Q: What does r2SCAN give for Sr3Ir4In4 in I-43m?
A: The unit cell volume is 542.3 Å³ and the number of formula units Z is 2.

Task: estimate the PET-OMat (a learned potential that was trained on PBE), at its own relaxed structure and not DFT's result for Th7Rh3 in P63mc.
Answer: unit cell volume 549.0 Å³ and number of formula units Z 2

Q: What does PET-MAD-S 1.6+D3(BJ) (machine-learned potential) give for Cs3SbO4 in Imm2?
A: The unit cell volume (16 atoms) is 408.7 Å³ and the volume per atom is 25.54 Å³.

Q: What does r²SCAN+rVV10 give for La4O4TeS in P4/mmm?
A: The unit cell volume is 208.2 Å³ and the number of atoms in the cell is 10.

Task: estimate the r2SCAN result for TlSn4SbO12 in P21212.
Answer: unit cell volume 437.4 Å³ and number of formula units Z 2

Task: estimate the LDA result for Ni2AlSb in Pmn21.
Answer: unit cell volume (Z = 2) 112.2 Å³

Task: estimate the r²SCAN+rVV10 result for fcc indium.
Answer: unit cell volume (4 atoms) 102.6 Å³ and volume per atom 25.65 Å³

Q: What does vdW-DF3-opt2 give for ordered In0.5Ga0.5S0.5Te0.5 in P-3m1?
A: The unit cell volume is 225.0 Å³, the number of atoms in the cell is 8 and the volume per atom is 28.12 Å³.